Computed values

According to DFT (r2SCAN), LaRh2SnSb [P4/nmm, #129] has an electronic density of states N(EF) with SO coupling of 0.54 per eV per atom.
According to DFT (r2SCAN), Y2Au2Sn [P42/mnm, #136] has an electronic density of states N(EF) with SO coupling of 0.34 per eV per atom.
At the r²SCAN+rVV10 level, Rb3MgNp3S8 [C2/m, #12] shows an electronic density of states N(EF) with SO coupling of 0.36 per eV per atom.
According to DFT (r2SCAN), RbAu2Pb2 [C2/m] has an electronic density of states N(EF) with SO coupling of 0.32 per eV per atom.
According to DFT (r2SCAN), HfTi2Ni2Pd2As4 [Pm, #6] has an electronic density of states N(EF) with SO coupling of 0.15 per eV per atom.
At the DFT (r2SCAN) level, Hf5Mn7 [P-3m1, #164] shows an electronic density of states N(EF) with SO coupling of 0.87 per eV per atom and a cohesive energy with SOC of 4.51 eV per atom.
According to DFT (r2SCAN), CuSn4 [I4/mmm, #139] has an electronic density of states N(EF) with SO coupling of 0.48 per eV per atom.
According to DFT (r2SCAN), Ag6AuGe [Amm2, #38] has an electronic density of states N(EF) with SO coupling of 0.28 per eV per atom.
According to DFT (r2SCAN), BaRhPt2Ga4 [R-3m, #166] has an electronic density of states N(EF) with SO coupling of 0.56 per eV per atom.
According to DFT (r2SCAN), Au4Ga3 [I4/mmm, #139] has an electronic density of states N(EF) with SO coupling of 0.21 per eV per atom.
At the DFT (r2SCAN) level, CrPd14Au [P4/mmm, #123] shows an electronic density of states N(EF) with SO coupling of 1.45 per eV per atom.
At the DFT (r2SCAN) level, IrPdAs [P4/nmm, #129] shows an electronic density of states N(EF) with SO coupling of 0.14 per eV per atom.